| Crystal | Space group | Functional | Remark | Net moment per formula unit [μB] |
|---|---|---|---|---|
| WOs2Ir | Cmcm | DFT-r2SCAN | - | 0.00 |
| La3MgO | Pm-3m | DFT-r2SCAN | - | 0.00 |
| Tl4SrV2O8 | Pnnm | r2SCAN+rVV10 | - | 0.00 |
| GeTa2O7 | F222 | DFT-PBE | - | 0.00 |
| RbGaF3 | Fm-3m | DFT-r2SCAN | - | 0.00 |
| Ba4Cr3O10 | I4/mmm | DFT-r2SCAN | the magnetic order is undecided | 0.00 |
| MgScReN4 | Imma | DFT-r2SCAN | - | 0.00 |
| KNaCaTaAs3 | Pnma | DFT-r2SCAN | - | 0.00 |
| CuAgBiF8 | Cm | DFT-PBEsol | another spin order may be lower | 1.00 |
| Na4WO5 | I4 | DFT-r2SCAN | - | 0.00 |
| Pb2TiO6 | P4_2/mnm | r2SCAN+U+rVV10 | - | 0.00 |
| Li5MgHf18N24 | Cm | DFT-r2SCAN | - | 0.00 |
| TiMnOsAl | F-43m | r2SCAN+rVV10 | - | 0.00 |
| CrTiHfN3 | Imm2 | BEEF-vdW | another spin order may be lower | 2.12 |
| Ti2AsSe | P6_3/mmc | r2SCAN+rVV10 | - | 0.00 |
| AgPdCl4 | P-1 | r2SCAN+rVV10 | - | 0.00 |
| CsSbO2 | P2_1/m | HSE06+D3 | - | 0.00 |
| Dy2CrSbO7 | Imma | r2SCAN+U | 4f moments left out; the magnetic order is undecided | 3.00 |
| HgGaTeSeI | Cm | r2SCAN+rVV10 | - | 0.00 |
| Heusler Rh2MnSn | - | HSEsol | - | 5.1 |
| Ca3Ru2Au | P4/mmm | vdW-DF | doubtful; another spin order may be lower | 1.99 |
| IrFe8 | I4/mmm | AM05 | - | 0.00 |
| NbVO4 | P212121 | r2SCAN+rVV10 | - | 2.00 |
| U3ZrSb5 | P6_3/mcm | r2SCAN+rVV10 | - | 0.00 |
| Fe3Ir2 | I4/mmm | DFT-r2SCAN | - | 7.18 |
| MgZn4As3Br | P6_3mc | DFT-r2SCAN | - | 0.00 |
| Bi3S4 | R-3m | optB86b-vdW | - | 0.00 |
| K2Au3 | Immm | DFT-r2SCAN | - | 0.00 |
| Ce6Ge3Br4Cl2 | C2/m | r2SCAN+D3(BJ) | another spin order may be lower | 5.99 |
| Ag16In7GaAl8Se32 | I-4 | HSEsol | - | 0.00 |
| FePt2 | C2/m | HSEsol | - | 3.87 |
| Nb4ON3 | I4/mmm | DFT-r2SCAN | - | 0.00 |